When Y$_{2}$Ni$_{3}$Ge$_{2}$ (space group C2/m) is calculated with r2SCAN meta-GGA, the ε$_{2}$^inter(0.5 eV) is 68, the ε$_{2}$^inter(0.75 eV) is 40, the ε$_{2}$^inter(1 eV) is 25, the ε$_{2}$^inter(1.25 eV) is 23, the ε$_{2}$^inter(1.5 eV) is 21 and the ε$_{2}$^inter(2 eV) is 17.
We ran r2SCAN meta-GGA on YNiZn$_{2}$ (space group Cmcm) and found that its yttrium electric field gradient (V$_{zz}$) is 3.96 ×10²¹ V/m², its (V$_{xx}$ − V$_{yy}$)/V$_{zz}$ at the Y site is 0.09, its nickel electric field gradient (V$_{zz}$) is 5.98 ×10²¹ V/m², its (V$_{xx}$ − V$_{yy}$)/V$_{zz}$ at the Ni site is 0.08, its Ni quadrupolar coupling constant C$_{Q}$ (absolute value) is 23.4 MHz and its highest-frequency Ni NQR line is 11.7 MHz.
When a Pr dopant on a Zn site in defect chalcopyrite zinc gallium selenide is calculated with r²SCAN with HSE06 band edges, the emission linewidth at 300 K for hole capture by the -1 charge state is 0.46 eV.
When HfIrCuSn (space group I-4m2) is calculated with DFT (PBEsol) (remark: doubtful: the cell is unstable against strain in DFT), the single-crystal elastic constant C11 is 255.7 GPa, the single-crystal elastic constant C12 is 118.0 GPa, the single-crystal elastic constant C13 is 173.7 GPa, the single-crystal elastic constant C33 is 196.6 GPa and the single-crystal elastic constant C44 is 83.93 GPa.
When AgNbMo2Te6 (space group P63/mcm) is calculated with Meep, on r²SCAN+rVV10 with the gap of HSE06, the extinction ratio of the wire grid at 365 nm is 32.6 dB and the wire-grid polarizer transmittance at 365 nm is 63 %.
When GeSiCSn (space group Cm) is calculated with HSE06 hybrid DFT, the electronic DOS in a window of about ±0.4 eV centered on the Fermi energy is 0.015 states/eV per atom.
When Mg$_{2}$Ga (space group P-62m) is calculated with r2SCAN meta-GGA, the first-neighbor distance r(Mg–Ga) is 2.75 angstrom.
When Ta2WV (space group P4/mmm) is calculated with DFT (PBEsol), the lowest Γ-point phonon frequency excluding acoustic modes (imaginary reported as negative) is 103.9 1/cm, the basal-plane resistivity due to electron-phonon scattering at 300 K is 11.98 uOhm cm, the ρ$_{ph}$(300 K) along c is 11.91 uOhm cm, the electron-phonon mass enhancement parameter λ is 0.689 and the electronic mean free path ℓ at 300 K is 4.747 nm.
We ran a learned potential, on slabs that it relaxed and DFT didn't on Si$_{4}$N$_{5}$ (space group C2/m) and found that its weighted surface energy ⟨γ⟩ from the Wulff construction (slabs optimised with an ML potential, not with DFT) is 1.91 J m-2, its fractional contribution of the dominant facet family to the Wulff surface area, using MLFF-relaxed rather than DFT-relaxed slabs is 46 %, its equilibrium morphology flatness from MLFF-optimised slabs without DFT re-optimisation is 1.81 and its Wulff particle sphericity Ψ (surface slabs relaxed by a machine-learning force field, not DFT) is 0.84.
When Sc$_{6}$WO$_{12}$ (space group R-3) is calculated with HSE06 hybrid DFT, the heat of formation is -3.41 eV/atom. In experiments on it, the formation enthalpy is -6577.2 kJ/mol.
We ran r²SCAN+U on Ti$_{3}$RuO$_{8}$ (space group Cm) and found that its E(trial's own order) − E(lowest order found, collinear or not) is 0.0 meV per magnetic atom, its noncollinear stabilization energy with the crystal structure held fixed is 0.0 meV per magnetic atom, its noncollinear stabilization energy relative to the most stable collinear configuration is 0.0 meV per magnetic atom, its stabilisation energy of non-coplanar magnetic order with respect to the lowest-energy planar or collinear order is 0.0 meV per magnetic atom and its net magnetic moment per magnetic atom with unconstrained spin directions is 0.67 μ_B.
We ran r2SCAN meta-GGA on Sc2NiRu (space group P4/mmm) and found that its heat of formation is -0.58 eV/atom.
We ran r2SCAN meta-GGA on Ba$_{3}$Pb$_{2}$(BO$_{3}$)$_{3}$Br (space group C222$_{1}$) and found that its heat of formation is -2.57 eV/atom.
We ran r2SCAN meta-GGA on La$_{3}$In$_{2}$ (space group Immm) (-1.2% biaxial strain in the (010) plane) and found that its lowest Γ-point phonon frequency excluding acoustic modes (imaginary reported as negative) is -25.89 1/cm.
We ran MACE-MPA-0 (machine-learned potential) on V$_{6}$Mo$_{3}$ZnSn$_{2}$ (space group Immm) (on the lattice of V6Mo3Al2Zn) and found that its lowest Γ-point phonon frequency excluding acoustic modes (imaginary reported as negative) is 88.75 1/cm.
We ran r2SCAN meta-GGA on LuAgOS (space group Cmme) (on the lattice of LuAuOS) and found that its lowest Γ-point phonon frequency excluding acoustic modes (imaginary reported as negative) is 15.51 1/cm.
When Ti$_{2}$AlN (space group P6$_{3}$/mmc) is calculated with DFT-LDA, the electronic DOS in a window of about ±0.2 eV centered on the Fermi energy is 0.472 states/eV per atom.
We ran HSE06 hybrid DFT on C$_{7}$H$_{4}$Cl$_{2}$N$_{4}$ (space group P2$_{1}$/c) and found that its calculated minimum vertical gap between the valence and conduction bands is 4.35 eV and its calculated fundamental gap including spin–orbit effects is 4.04 eV.
When Si$_{5}$C$_{3}$ (space group Amm2) (at 12 GPa) is calculated with DFT (PBEsol), the average volume per atom is 11.3 A^3/atom.
When Ba$_{3}$Cd$_{3}$SbAs$_{2}$H$_{3}$ (space group R3) (on the lattice of Ba3Mg3SbAs2H3) is calculated with DFT (PBEsol) (remark: doubtful), the ε$_{s}$ is 19.0.
When p-type transport in GaGeAsSe (space group P3m1) is calculated with HSE06 + SOC, the 900 K Seebeck coefficient when doped to 1e+18 carriers per cubic centimeter is 532 μV K⁻¹, the 900 K Seebeck coefficient when doped to 1e+19 carriers per cubic centimeter is 345 μV K⁻¹ and the 900 K Seebeck coefficient when doped to 1e+20 carriers per cubic centimeter is 164 μV K⁻¹.
When amorphous Hf$_{0.55}$Mg$_{0.4}$La$_{0.05}$O$_{1.58}$ is calculated with r²SCAN+rVV10 (remark: a learned potential made the glass), the average Z*(Hf) is 4.78 e, the average Z*(La) is 4.20 e, the average Z*(Mg) is 2.09 e and the average Z*(O) is -2.34 e.
When Ag$_{2}$MgGeTe$_{4}$ (space group I-42m) is calculated with HSE06 + SOC, the Seebeck coefficient S (undoped, DOS scattering, 300 K) is -931 μV K⁻¹, the Seebeck coefficient S (undoped, DOS scattering, 600 K) is -461 μV K⁻¹ and the Seebeck coefficient S (undoped, DOS scattering, 900 K) is -279 μV K⁻¹.
When NbN(10-10) [P-6m2] deposited on In$_{4}$Se$_{3}$(010) [Pnnm] is calculated with r²SCAN+rVV10, the minimum distance across the interface d$_{min}$ is 2.61 angstrom and the dipole-induced potential shift at the interface is 0.526 eV.